{"compound": "CCo2Sc", "space_group": "No. 180", "system": "+2.4% uniaxial strain along [1-100]", "method": "r2SCAN meta-GGA", "average strain perpendicular to the loading direction [%]": -0.769}
{"compound": "Gd3S2F4", "space_group": "I4/mmm", "system": "+3% uniaxial strain along [001]", "method": "DFT (PBEsol)", "average strain perpendicular to the loading direction [%]": -0.762}
{"compound": "AsGa6P2Sb3", "space_group": "No. 156", "system": "+1.2% uniaxial strain along [0001]", "method": "r2SCAN meta-GGA", "average strain perpendicular to the loading direction [%]": -0.205}
{"compound": "Ti2GaN", "space_group": "P63/mmc", "system": "+1.6% uniaxial strain along [1-100]", "method": "r2SCAN meta-GGA", "average strain perpendicular to the loading direction [%]": -0.352}
{"compound": "Si5Ge6C", "space_group": "P3m1", "system": "-1.5% uniaxial strain along [0001]", "method": "r2SCAN meta-GGA", "average strain perpendicular to the loading direction [%]": 0.265}
{"compound": "Al2CoCu", "space_group": "No. 139", "system": "+1% uniaxial strain along [110]", "method": "r2SCAN meta-GGA", "average strain perpendicular to the loading direction [%]": -0.375}
{"compound": "O6ScY3", "space_group": "No. 146", "system": "+0.8% uniaxial strain along [0001]", "method": "HSE06 hybrid DFT", "average strain perpendicular to the loading direction [%]": -0.180}
{"compound": "Al3GeIrSnY3", "space_group": "No. 174", "system": "-0.75% uniaxial strain along [11-20]", "method": "r2SCAN meta-GGA", "average strain perpendicular to the loading direction [%]": 0.181}
{"compound": "hcp Co", "space_group": "No. 194", "system": "+2% uniaxial strain along [1-100]", "method": "DFT (PBEsol)", "average strain perpendicular to the loading direction [%]": -0.533}
{"compound": "TaTi5", "space_group": "No. 189", "system": "+1.2% uniaxial strain along [0001]", "method": "r2SCAN meta-GGA", "average strain perpendicular to the loading direction [%]": -0.336}
{"compound": "At2Pb", "space_group": "No. 186", "system": "+1.2% uniaxial strain along [11-20]", "method": "r2SCAN+rVV10", "average strain perpendicular to the loading direction [%]": -0.394}